Calculated properties

Formula  Theory  Remark  Gravimetric density [g cm⁻³]  Elastic modulus [GPa]  Average cation CN  avg. bond length [angstrom]  Formation energy per atom (E_form) [eV atom⁻¹]
amorphous Hf52Al33Si15 oxide  r2SCAN+rVV10  a learned potential made the glass  6.715  140.763  5.462  1.976  -3.445